First-principles data

SmNiP (P63/mmc) by r2SCAN meta-GGA => volume of the conventional unit cell 211.9 Å³, number of atoms in the cell 12
CaCo2O6 (P-31m, trigonal) by r2SCAN meta-GGA => unit cell volume (9 atoms) 100.7 Å³
ScGaO3 (R32) by GGA-PBEsol => unit cell volume (hexagonal axes, 30 atoms) 319.0 Å³
CaIn2Si2 (P4mm, tetragonal) by r2SCAN meta-GGA => unit cell volume 139.3 Å³, number of formula units Z 1, volume per atom 27.86 Å³
SnO (P21/c, monoclinic) by HSE06 hybrid DFT => cell volume V 168.2 Å³, number of atoms in the cell 8
ordered Sc2Al0.75In0.25Se (R-3m, rhombohedral) by r2SCAN meta-GGA => cell volume (hexagonal axes) 1032 Å³, number of atoms in the cell 48, volume per atom 21.50 Å³
NbBe2H9 (P422) by r2SCAN meta-GGA => volume of the unit cell 104.9 Å³, number of atoms in the cell 12
ordered Ba0.5Ca0.5Sn (Pmn21, orthorhombic) by r2SCAN meta-GGA => cell volume V (8 atoms) 278.4 Å³